DFT results

ordered AgAlTe1.5S0.5 in C2, antisite S on the Al sublattice / r2SCAN+rVV10 with HSE06 band edges (remark: further charges may be stable) / transition level above valence band (-1/-2) 1.49 eV / transition level below conduction band (-1/-2) 0.66 eV / transition level above valence band (-2/-3) 1.74 eV / transition level below conduction band (-2/-3) 0.41 eV
two-layer pseudowollastonite (CaSiO3) in C2/c, substitutional Cl on the O site, site 8f at 0.23 0.4 0.39 / HSE06 / transition level above valence band (+1/-1) 4.69 eV / transition level below conduction band (+1/-1) 1.85 eV
Ac3Si2S8I in C2/c, substitutional Al on the Si site / DD-RSH-CAM / transition level above valence band (+1/-1) 1.34 eV / transition level below conduction band (+1/-1) 3.27 eV
CsNaTiO3 in Cmcm, F on O's site, site 8e at 0.29 0 0 / r2SCAN with HSE06 band edges / transition level above valence band (+1/0) 4.23 eV / transition level below conduction band (+1/0) 0.93 eV
2H-WS2 in P6_3/mmc, S-site vacancy / DD-RSH-CAM / transition level above valence band (0/-1) 1.19 eV / transition level below conduction band (0/-1) 0.43 eV
GaVO4 in Cmcm, vanadium-site vacancy / HSE06 (remark: further charges may be stable) / transition level above valence band (+2/+1) 1.12 eV / transition level below conduction band (+2/+1) 3.64 eV / transition level above valence band (+1/0) 2.70 eV / transition level below conduction band (+1/0) 2.06 eV / transition level above valence band (0/-1) 2.82 eV / transition level below conduction band (0/-1) 1.94 eV
silicon-oxygen glass (33.3 at.% Si and 66.7 at.% O), substitutional H on the O site, mean over sites / r²SCAN (remark: the same calculation in HSE06 failed its lab check; a learned potential made the glass) / transition level above valence band (+1/0) 3.65 eV / transition level above valence band (0/-1) 4.55 eV / transition level above valence band (+1/-1) 4.10 eV
InAlP2 in P-4m2, P on In's site / HSE06 / transition level above valence band (-1/-2) 2.19 eV / transition level below conduction band (-1/-2) 0.08 eV
SrNb4O11 in P6_322, O-site vacancy, site 12i at 0.06 0.44 0.65 / r2SCAN with HSE06 band edges (remark: further charges may be stable) / transition level above valence band (+2/+1) 3.86 eV
ordered Hg0.5Zn0.5S in Pmn2_1, antisite S on the Zn sublattice / r2SCAN with HSE06 band edges / transition level above valence band (+2/+1) 0.02 eV / transition level below conduction band (+2/+1) 1.47 eV / transition level above valence band (+1/0) 0.47 eV / transition level below conduction band (+1/0) 1.02 eV / transition level above valence band (0/-2) 1.17 eV / transition level below conduction band (0/-2) 0.32 eV
MgTe in F-43m, Sb on Te's site / HSE06 (remark: further charges may be stable) / transition level above valence band (+3/+1) 0.08 eV / transition level below conduction band (+3/+1) 3.26 eV / transition level above valence band (+1/0) 0.73 eV / transition level below conduction band (+1/0) 2.60 eV / transition level above valence band (0/-1) 1.21 eV / transition level below conduction band (0/-1) 2.12 eV
Ca2Ta2O7 in C2/m, O-site vacancy, site 4i at 0.43 0 0.71 / HSE06 / transition level above valence band (-1/-2) 6.23 eV / transition level below conduction band (-1/-2) 0.02 eV
Hg2As3Br in C2/c, substitutional Se on the Br site / HSE06 / transition level above valence band (+1/-1) 0.65 eV / transition level below conduction band (+1/-1) 0.81 eV
monoclinic HfO2 in P21/c, Se on O's site, site 4e at 0.43 0.17 0.66 / HSE06 (remark: further charges may be stable) / transition level above valence band (+4/+2) 1.57 eV / transition level below conduction band (+4/+2) 4.15 eV / transition level above valence band (+2/0) 2.28 eV / transition level below conduction band (+2/0) 3.43 eV / transition level above valence band (0/-2) 5.61 eV / transition level below conduction band (0/-2) 0.11 eV
zircon-type ScVO4 in I4_1/amd, substitutional Mo on the vanadium site / r2SCAN with HSE06 band edges (remark: further charges may be stable) / transition level above valence band (+1/0) 3.65 eV / transition level below conduction band (+1/0) 0.51 eV
CaGa2Se4 in I422, Ca-site vacancy / HSE06 (remark: further charges may be stable) / transition level above valence band (0/-2) 0.69 eV / transition level below conduction band (0/-2) 1.94 eV